{"formula": "Mo1 Ta10 W1", "sg": "No. 12", "xc": "PBEsol", "speed of sound (longitudinal, polycrystalline) [km/s]": 4.324, "vt (polycrystal) [km/s]": 2.049, "Debye temperature from elastic constants [K]": 265.8}